Formula  Space group  Method  Lowest optical phonon at the zone centre (negative if imaginary) [cm⁻¹]  Mean linear thermal expansion coefficient at 300 K [10⁻⁶/K]  Mean Grüneisen parameter at 300 K  Heat capacity at constant pressure at 300 K [J/(mol K)]  Entropy at 298.15 K [J/(mol K)]
IrBiTe  P213  PET-OMAD-S (machine-learned potential)  70.38  8.147  1.636  73.08  115.98
LuAlO3  P21/m  PBEsol  79.11  4.075  0.782  91.40  88.45